Computed values

Q: What does HSE06 give for ScRhTe in F-43m, no. 216?
A: The calculated band gap is 0.98 eV.

Task: estimate the r²SCAN result for the Ca2Pd2Sb (110) surface in C2/c, no. 15 (terminated by 2 Ca over Pd and, on the other side, terminated by Pd over Ca).
Answer: mean surface energy 1.03 J/m² and mean tensile surface stress averaged over directions 0.5 N/m